CaSe2O5 [Pbca], Cl on O's site, site 8c at 0.1 0.52 0.18 by r2SCAN with HSE06 band edges => unpaired electrons (charge +1) 0.00, unpaired electrons (charge 0) 1, unpaired electrons (charge -1) 0.00
Li2Ti6O13 [C2/m, no. 12], Cl replacing O, 4i site at (0.16, 0, 0.9) by r2SCAN with HSE06 band edges (remark: further charges may be stable) => unpaired electrons (charge +1) 0.00, unpaired electrons (charge 0) 1
SrCa3Hf4O12 [Pm, no. 6], La replacing Sr by r2SCAN with HSE06 band edges (remark: further charges may be stable) => unpaired electrons (charge +1) 0.00, unpaired electrons (charge 0) 1
YBS3O12 [C2/c, no. 15], O interstitial by r2SCAN with HSE06 band edges => unpaired electrons (charge +2) 0.00, unpaired electrons (charge +1) 1, unpaired electrons (charge 0) 0.00, unpaired electrons (charge -1) 1, unpaired electrons (charge -2) 0.00
BaAl2Te4 [P4/nbm, no. 125], I replacing Te by r2SCAN+rVV10 with HSE06 band edges (remark: further charges may be stable) => unpaired electrons (charge +1) 0.00, unpaired electrons (charge 0) 1
Sc2CF2 [P-3m1], interstitial C by r2SCAN+rVV10 with HSE06 band edges => unpaired electrons (charge -2) 0.00
LiNbO2 [P63/mmc, no. 194], interstitial H by r2SCAN with HSE06 band edges => unpaired electrons (charge +1) 0.00, unpaired electrons (charge 0) 1, unpaired electrons (charge -1) 0.00
Sr2InNbO6 [P21/c, no. 14], Sr monovacancy by r2SCAN with HSE06 band edges => unpaired electrons (charge +2) 2, unpaired electrons (charge +1) 1, unpaired electrons (charge 0) 0.00, unpaired electrons (charge -1) 1, unpaired electrons (charge -2) 0.00
RbNbO3 [P4mm], N on O's site, site 2c at 0.5 0 0.6 by r2SCAN with HSE06 band edges => unpaired electrons (charge +2) 1, unpaired electrons (charge +1) 0.00, unpaired electrons (charge 0) 1, unpaired electrons (charge -1) 0.00
chalcopyrite CuGaSe2, Mn replacing Cu by r2SCAN with HSE06 band edges (remark: further charges may be stable) => unpaired electrons (charge +1) 5
Li4WO5 [P-1], interstitial O by r2SCAN with HSE06 band edges (remark: further charges may be stable) => unpaired electrons (charge +3) 1, unpaired electrons (charge +1) 1, unpaired electrons (charge 0) 0.00, unpaired electrons (charge -2) 0.00
wurtzite-derived Zn3WN4, antisite W on the Zn sublattice, 4b (0.25, 0.33, 0.5) by r2SCAN with HSE06 band edges => unpaired electrons (charge +4) 0.00, unpaired electrons (charge +3) 1, unpaired electrons (charge +2) 2, unpaired electrons (charge +1) 1, unpaired electrons (charge -1) 1, unpaired electrons (charge -2) 0.00
C9H6CrO3 [P21/m, no. 11], H monovacancy, Wyckoff 4f, x = 0.47, y = 0.14, z = 0.86 by r2SCAN+rVV10 with HSE06 band edges (remark: further charges may be stable) => unpaired electrons (charge 0) 1, unpaired electrons (charge -1) 0.00
Ag3BO3 [R-3c, no. 167], B monovacancy by r2SCAN with HSE06 band edges => unpaired electrons (charge +2) 1, unpaired electrons (charge +1) 2, unpaired electrons (charge 0) 1, unpaired electrons (charge -1) 0.00, unpaired electrons (charge -2) 1, unpaired electrons (charge -3) 0.00
PdSe2 [P21/c, no. 14], As replacing Se by r2SCAN+rVV10 with HSE06 band edges (remark: further charges may be stable) => unpaired electrons (charge 0) 1, unpaired electrons (charge -1) 0.00
Ba4Bi2O [I4mm, no. 107], Ba monovacancy, 4b (0, 0.5, 0.16) by r2SCAN+rVV10 with HSE06 band edges (remark: further charges may be stable) => unpaired electrons (charge -1) 1, unpaired electrons (charge -2) 0.00